formula; space group; case; theory; directionally averaged lattice contribution to the thermal conductivity at 300 K (MLFF + BTE) [W m⁻¹ K⁻¹]; largest principal value of the lattice thermal conductivity tensor at 300 K (machine learning interatomic potential, phonon BTE) [W m⁻¹ K⁻¹]; lowest directional lattice thermal conductivity at 300 K from the Boltzmann transport equation with a machine-learning interatomic potential [W m⁻¹ K⁻¹]; κph anisotropy ratio (max/min, 300 K, MLFF + BTE); orientation-averaged phonon thermal conductivity at 300 K excluding phonon-isotope scattering (BTE with MLIP force constants) [W m⁻¹ K⁻¹]; avg. phonon linewidth/frequency (300 K, BTE, ML potential) [%]
K₅NaNi₄O₈; Cm; temperature: 300; Boltzmann equation in PET-OMat, on a structure that the potential relaxed and DFT didn't; 1.31; 2.32; 0.51; 4.51; 1.32; 6.65